tetragonal CaSc4Au5 [P4/mmm] by r2SCAN → DOS at the Fermi level (SOC included) 0.55 per eV per atom
monoclinic CuIn2Te4 [C2/m] by r²SCAN+rVV10 → DOS at the Fermi level (SOC included) 0.20 per eV per atom
triclinic Ti4TaBi [P-1] by r2SCAN → DOS at the Fermi level (SOC included) 0.67 per eV per atom
Y6Si2TeS3 [C2/m] by r2SCAN → DOS at the Fermi level (SOC included) 0.28 per eV per atom
tetragonal ZrIr4Sn6 [I-42m] by r2SCAN → DOS at the Fermi level (SOC included) 0.35 per eV per atom
orthorhombic HfFeB4 [Cmmm] by r2SCAN → DOS at the Fermi level (SOC included) 0.22 per eV per atom, E_coh (SOC) 6.50 eV/atom
monoclinic Cs3Pb2CeSe6 [C2/m] by r²SCAN+rVV10 → DOS at the Fermi level (SOC included) 0.56 per eV per atom
monoclinic RhIr [C2/m] by r2SCAN → DOS at the Fermi level (SOC included) 1.28 per eV per atom, E_coh (SOC) 5.80 eV/atom